## SnPtS3Se (#8), +1% axial strain in the [001] direction
rVV10 results
strain energy: 0.748 meV per atom
uniaxial normal stress (compression negative): 1.089 GPa

## Pt3Cu4 (#160), (10-10) biaxial strain, ε = +3%
PET-OMAD-S (machine-learned potential) results
strain energy: 22.41 meV per atom
mean in-plane stress (negative in compression): 8.651 GPa

## Pb3CdSe2Te2 (#166), (11-20) biaxial strain, ε = +1.5%
PET-MAD-S 1.6 (machine-learned potential) results
strain energy: 2.369 meV per atom
mean in-plane stress (negative in compression): 0.814 GPa

## NbAu2 (#191), (0001) biaxial strain, ε = +3%
revTPSS results
strain energy: 39.66 meV per atom
mean in-plane stress (negative in compression): 11.99 GPa

## Sn2Ge2Si3 (#160), +1.6% biaxial strain parallel to (0001), zero out-of-plane strain
SevenNet-l3i5 (machine-learned potential) results
strain energy: 5.658 meV per atom
mean in-plane stress (negative in compression): 2.156 GPa

## K4HgP2 (#166), +1% biaxial strain parallel to (11-20), zero out-of-plane strain
DFT (r2SCAN) results
strain energy: 0.941 meV per atom
mean in-plane stress (negative in compression): 0.447 GPa

## AlBN2 (Pmc21), -3.6% biaxial strain in the (100) plane, other dimensions held
DFT (r2SCAN) results
strain energy: 52.98 meV per atom
mean in-plane stress (negative in compression): -30.81 GPa

## beta1-Cu3Al (#225), +2% strain along [001], no Poisson relaxation
EAM (force field) results
strain energy: 1.904 meV per atom
uniaxial normal stress (compression negative): 2.219 GPa

## MgPbSn2Se4 (#10), applied [100]–[010] shear of +5.4%
DFT (LDA) results
strain energy: 7.130 meV per atom
shear stress σ_s: 1.675 GPa

## CsRbLi2Br4 (#44), applied [100]–[010] shear of +3.6%
DFT (r2SCAN) results
strain energy: 0.740 meV per atom
shear stress σ_s: 0.203 GPa

## kesterite-type Cu2ZnSnSe4, (001) biaxial strain, ε = +2%
DFT (PBEsol) results
strain energy: 3.930 meV per atom
mean in-plane stress (negative in compression): 1.376 GPa

## Ba2MgF6 (#139), (001) biaxial strain, ε = +0.75%
DFT (PBEsol) results
strain energy: 0.590 meV per atom
mean in-plane stress (negative in compression): 0.848 GPa